DFT results

1. C5FeO5 (space group C2/c): HSE06+D3 conventional cell volume 699.5 Å³, number of atoms in the cell 44
2. arsenic triacetate (space group R3c): r²SCAN conventional cell volume (hexagonal axes, Z = 6) 1430 Å³
3. Sn2InAu (space group R3m): LDA conventional cell volume (hexagonal axes, 12 atoms) 301.5 Å³, volume per atom 25.12 Å³
4. Rb6S5F2 (space group P1): r2SCAN+rVV10 conventional cell volume 366.7 Å³, number of atoms in the cell 13